Computed values

With r²SCAN, we obtain for tetragonal BiBaFrO₄ in I4mm a ρ of 7.76 g/cc. With r²SCAN+rVV10, we obtain for triclinic TaRuNiTe₂ in P1̄ a ρ of 9.74 g/cc, a formation energy with respect to competing phases of 81 meV per atom, an atomisation energy per atom of 5.32 eV atom⁻¹ and a D(EF) of 0.29 per eV per atom. Calculations on quadruple perovskite Cr₄Cu₃YO₁₂ with r²SCAN yield a ρ of 5.94 g/cc, a formation energy with respect to competing phases of -12 meV per atom and an atomisation energy per atom of 5.22 eV atom⁻¹. With r²SCAN, we obtain for monoclinic strontium metavanadate (SrV₂O₆) in C2/m a ρ of 3.43 g/cc, a formation energy with respect to competing phases of 18 meV per atom and an atomisation energy per atom of 5.93 eV atom⁻¹. Calculations on orthorhombic Cr₃BC in Cmcm (without spin polarization) with r²SCAN yield a ρ of 6.55 g/cc, an atomisation energy per atom of 4.95 eV atom⁻¹ and a D(EF) of 0.73 per eV per atom. Calculations on orthorhombic copper indium sulfide (CuInS₂) in Pna2₁ with GGA-PBE yield a ρ of 4.61 g/cc, a formation energy with respect to competing phases of 6 meV per atom, an atomisation energy per atom of 3.48 eV atom⁻¹ and a D(EF) of 0.003 per eV per atom. Measurements on CuInS2 (chalcopyrite, I-42d) find a density of 4.75 g/cm³. With r²SCAN+rVV10, we obtain for cubic lead chloride (PbCl₂) in Fm3̄m a ρ of 5.48 g/cc, a formation energy with respect to competing phases of 34 meV per atom and an atomisation energy per atom of 3.34 eV atom⁻¹. As measured, PbCl2 (Pnma) has a density of 5.85 g/cm³ (293 K) and a cohesive energy of 797.8 kJ/mol (298.15 K, atomisation enthalpy at 298 K). With r²SCAN, we obtain for monoclinic MoNb₅N₃ in Cm a ρ of 8.39 g/cc, a formation energy with respect to competing phases of 70 meV per atom, an atomisation energy per atom of 6.73 eV atom⁻¹ and a D(EF) of 0.49 per eV per atom. With r²SCAN, we obtain for tetragonal AlMn₂H in I4̄m2 a ρ of 5.11 g/cc, an atomisation energy per atom of 3.25 eV atom⁻¹ and a D(EF) of 0.30 per eV per atom. Calculations on orthorhombic MgNaCsI₄ in I222 with r²SCAN yield a ρ of 3.41 g/cc and an atomisation energy per atom of 2.66 eV atom⁻¹. With GGA-PBEsol, we obtain for RuSe2 in Pnnm a ρ of 7.975 g/cc, an average nearest-neighbor distance of 2.440 Å, a unit cell dimension a of 4.846 Å, a b of 5.939 Å, a lattice parameter c of 3.748 Å and a Ru-site bond length averaged over the 6 nearest neighbours of 2.451 Å. Experiment gives RuSe2 (pyrite, Pa-3) a density of 8.25 g/cm³. With GGA-PBE, we obtain for hexagonal Zr₂Sc₃Sb₃ in P6₃/mcm a ρ of 6.17 g/cc, a formation energy with respect to competing phases of -31 meV per atom, an atomisation energy per atom of 4.93 eV atom⁻¹ and a D(EF) of 0.59 per eV per atom. Calculations on monoclinic Hg₂OI in C2/c with r²SCAN+rVV10 yield a ρ of 8.98 g/cc, a formation energy with respect to competing phases of -4 meV per atom and an atomisation energy per atom of 1.82 eV atom⁻¹. Calculations on Cu5O6 in C2/m with r²SCAN+rVV10 yield a ρ of 6.04 g/cc, a formation energy with respect to competing phases of 34 meV per atom, an atomisation energy per atom of 4.14 eV atom⁻¹ and a D(EF) of 0.17 per eV per atom. With GGA-PBE, we obtain for orthorhombic Pd₃Rb₂Se₄ in Fmmm a ρ of 5.18 g/cc, a formation energy with respect to competing phases of -68 meV per atom and an atomisation energy per atom of 3.30 eV atom⁻¹. With r²SCAN+U, we obtain for tetragonal FeCuLuBaO₅ in P4mm a ρ of 7.43 g/cc.